strontium thorium chloride SrThCl6 in R-3 by r2SCAN+D4 → volume of the conventional unit cell (hexagonal axes, 24 atoms) 765.0 Å³
rubidium lithium titanium fluoride RbLiTiF6 in P312 by r2SCANh → unit-cell volume (9 atoms) 141.4 Å³
KAgH2O2 in Pm by MACE-MPA-0 (machine-learned potential) → unit cell volume (Z = 1) 92.68 Å³
Ni-In compound Ni2In3 in P-3m1 by r²SCAN → cell volume (5 atoms) 87.97 Å³, volume per atom 17.59 Å³
Cd3Al3Bi3SeS2 in Cm by HSE → unit cell volume (24 atoms) 701.1 Å³, volume per atom 29.21 Å³
Hf2Co3Ni4 in C2/m by GGA-PBEsol → unit cell volume (18 atoms) 219.5 Å³, volume per atom 12.19 Å³
sodium thallium arsenide Na2TlAs in P21/m by HSE → unit-cell volume 212.2 Å³, number of atoms in the cell 8
Hf2Zr2RuRh3 in Cm by r²SCAN → unit cell volume 565.8 Å³, number of atoms in the cell 32